Simulation summary

* KSeCN (Pbcm): r2SCAN+rVV10 cell volume 348.0 Å³, number of atoms in the cell 16
* SnSi3 (R3m): GFN1-xTB (tight binding) volume of the unit cell (hexagonal axes) 289.4 Å³, number of atoms in the cell 12
* cubic TlAuZr (F-43m): r2SCAN meta-GGA unit cell volume (Z = 4) 276.6 Å³
* Cs2TeF6 (P-3m1): r2SCAN meta-GGA unit cell volume 181.5 Å³, number of atoms in the cell 9, volume per atom 20.17 Å³
* ilmenite-type ZnSiO3 (R-3): r2SCAN meta-GGA volume of the unit cell (hexagonal axes) 268.8 Å³, number of atoms in the cell 30
* hexagonal MoZrC2 (P6_3/mmc): r2SCAN meta-GGA cell volume 91.36 Å³, number of atoms in the cell 8
* hexagonal NbTiC2 (P-6m2): DFT (PBEsol) unit cell volume (4 atoms) 49.45 Å³, volume per atom 12.36 Å³
* tetragonal ZnNi2Sc3 (P4/mmm): TM cell volume V (Z = 1) 98.07 Å³
* HfZr3Se8 (P-4m2): DFT-LDA cell volume 271.6 Å³, number of atoms in the cell 12, volume per atom 22.64 Å³
* trigonal Al3PAsSb (P3m1): DFT (PBE) cell volume (Z = 1) 148.0 Å³, volume per atom 24.66 Å³
* cubic RhMn4Nb (F-43m): r2SCAN meta-GGA volume of the conventional unit cell 336.5 Å³, number of formula units Z 4
* CdIn2SnAs4 (I-42m): HISS+SOC unit cell volume (Z = 2) 445.3 Å³, volume per atom 27.83 Å³
* 2H delafossite AlCuO2: WC cell volume V (8 atoms) 80.11 Å³, volume per atom 10.01 Å³
* tetragonal RuLaSi (I4_1md): DFT (PBE) conventional cell volume (Z = 4) 260.9 Å³
* CdHgO2 (P4/mmm): rMS-RPBEl unit-cell volume 57.03 Å³, number of formula units Z 1, volume per atom 14.26 Å³
* orthorhombic C5H3I2N (Fmm2): HSE06+D3 unit cell volume 751.8 Å³, number of atoms in the cell 44